Formula & Symmetry & System & experiment & Functional & Remark & Result \\
\hline
HfN$_2$W & P-6m2, #187 & - & - & PBEsol & doubtful & room-temperature resistivity 33.9 micro-ohm cm \\
C$_8$GeSi$_7$ & Pm, #6 & - & - & PBEsol & - & lowest ω$_{opt}$(Γ) (< 0 if imaginary) 159.0 cm^-1; ⟨ε$_∞$⟩ 7.313; long-wavelength refractive index n$_∞$ averaged over polarisation directions 2.704 \\
K2NiF4-type O$_4$Sr$_2$Ti & - & -1.5% [001] uniaxial strain & - & PBEsol & - & mean transverse strain ε$_{trans}$ 0.399 % \\
GaN$_2$Y & P-4m2, #115 & at a pressure of 5 GPa & - & PBEsol & - & lowest ω$_{opt}$(Γ) (< 0 if imaginary) 161.7 cm^-1 \\
zinc-blende CdS & F-43m, #216 & +3.6% [111] uniaxial strain & unstrained CdS (sphalerite, F-43m): band gap 2.42 eV (298 K) & HSE06@PBE & - & calculated lowest direct bandgap 1.899 eV \\
UTc2 & R-3m & - & - & r2SCAN & - & maximum magnetic moment on an individual atom 1.67 μ_B; magnetization 0.28 T; magnitude of the spin polarization at the Fermi level 35 %; min(E$_{non}$-FM) − E$_{FM}$ 28 meV per magnetic atom \\
AtCsF$_6$ & R-3, #148 & - & - & r2SCAN+rVV10 & - & magnetization M 0.00 μ_B/atom \\
rock-salt MgO & - & - & a = 4.21 Å (rock-salt, 298 K), density 3.6 g/cm³ (periclase, cubic) & PBEsol & - & a 4.210 angstrom; calculated density 3.588 g/cm3; mean nearest-neighbor separation 2.105 angstrom; Mg–neighbour distance averaged over the 6 closest atoms 2.105 angstrom \\